DFT results

Within r²SCAN, orthorhombic WAlS4 (Cmmm) is found to have a unit-cell volume (12 atoms) of 228.5 Å³ and a volume per atom of 19.04 Å³. Within r²SCAN, tetragonal MnGa3 (P4_2/mnm) is found to have a unit-cell volume of 265.4 Å³, a number of formula units Z of 4 and a volume per atom of 16.59 Å³. hexagonal Nb2PbC (P6_3/mmc) was studied in r²SCAN, where its unit-cell volume (Z = 2) equals 133.3 Å³. Within r²SCAN, hexagonal Hf2PdN (P6_3/mmc) is found to have a unit-cell volume (8 atoms) of 121.5 Å³.